Computed values

| formula | symmetry | case | method | remark | result | measured |
|---|---|---|---|---|---|---|
| Y-Ru-In compound Y₃Ru₂In | P4/mmm | (1 1 0) slab, 9.7 Å film | r²SCAN | - | D(E) averaged from about 0.2 eV below to about 0.2 eV above EF 0.751 states/eV per atom | - |
| Na-Pb compound NaPb | I4₁/acd | - | r²SCAN | - | energy above the convex hull 0.0 meV/atom; atomisation energy per atom 2.22 eV per atom; density 6.11 g/cm³; spin-orbit-corrected formation energy per atom -0.298 eV per atom | formation enthalpy = -45.9 kJ/mol, or -0.238 eV/atom (298 K) |
| AgRh₂F₁₂ (silver rhodium fluoride) | P1̄ | - | PBEsol+U | without LO-TO splitting | highest Γ-point phonon frequency 702 1/cm | - |
| SmAuSn | P63mc | electrons | r2SCAN + SOC | The undoped crystal's own electrons and holes change the coefficient by 10 μV/K or more up to 10²¹ per cm³ at 300 K, up to 10²¹ at 600 K and up to 10²¹ at 900 K, and the second set's often at heavier doping and lower temperature too. Those values hang on the overlap, and on giving electrons and holes the same relaxation time. r2SCAN can close a real gap. In the DFT code and without spin-orbit coupling, HSE06 gives these bands no gap | thermoelectric power (TEP) at 900 K with doping of 1e+18 per cubic centimetre -17 μV K⁻¹; thermoelectric power (TEP) at 900 K with doping of 1e+19 per cubic centimetre -18 μV K⁻¹; thermoelectric power (TEP) at 900 K with doping of 1e+20 per cubic centimetre -25 μV K⁻¹; thermoelectric power (TEP) at 900 K with doping of 1e+21 per cubic centimetre -60 μV K⁻¹ | - |
| KLuMgSe3 | Cmcm | - | an estimate of Ce³⁺'s light (r2SCAN+U ΔSCF and a learned potential's force constants) | - | estimated Stokes shift of the Ce³⁺ emission 0.12 eV; est. emission FWHM per band (Ce³⁺ doublet, 300 K) 135 meV | - |
| BaTi4O9 | Pmmn | - | r²SCAN | - | V/N 12.5 Å^3/atom | - |
| Sr₂VO₃(PO₄) | Cm | - | r²SCAN | - | V 3d orbital occupancy per atom 2.9; V 3d-band center vs. VBM (occupied states) -3.17 eV; P 3p orbital occupancy per atom 1.0; P 3p-band center vs. VBM (occupied states) -4.53 eV; O 2p orbital occupancy per atom 5.0; O 2p-band center vs. VBM (occupied states) -2.18 eV | - |
| AgIn₀.₈₇₅Ga₀.₁₂₅Se₂ | I4̄2d | configurationally random alloy | r2SCAN+rVV10 | - | alloy formation energy relative to the end members 1.5 meV/atom; interaction parameter Ω 0.054 eV per shared site; density 5.73 g/cm³; unit-cell volume increase over the Vegard value -0.1 % | - |
| CsCl₂ (cesium chloride) | I4/mmm | - | HSE | - | calculated direct band gap 3.23 eV; calculated band gap including spin-orbit coupling 3.22 eV | - |
| Ba2BiSbO6 | R-3 | Si on Sb's site | r2SCAN with HSE06 band edges | - | trap level Et − Ev (1+/1−) 0.75 eV; trap depth Ec − Et (1+/1−) 2.12 eV | - |
| IrSiS | P2₁/c | positive charge carriers (holes) | r2SCAN + SOC | The undoped crystal's own electrons and holes change the coefficient by 10 μV/K or more up to 10¹⁸ per cm³ at 900 K, and the second set's often at heavier doping and lower temperature too. Those values hang on the gap, and on giving electrons and holes the same relaxation time. r2SCAN usually makes a gap too narrow. HSE06 gives these bands a gap of 1.75 eV | thermoelectric power (TEP) at 300 K with doping of 1e+18 per cubic centimetre 464 μV K⁻¹; thermoelectric power (TEP) at 300 K with doping of 1e+19 per cubic centimetre 279 μV K⁻¹; thermoelectric power (TEP) at 300 K with doping of 1e+20 per cubic centimetre 155 μV K⁻¹; thermoelectric power (TEP) at 300 K with doping of 1e+21 per cubic centimetre 70 μV K⁻¹ | - |
| La₃BiSe₆ (lanthanum bismuth selenide) | Cmc2₁ | - | r2SCAN+rVV10 | - | Se 4p orbital occupancy per atom 4.6; Se 4p-band center vs. VBM (occupied states) -1.68 eV | - |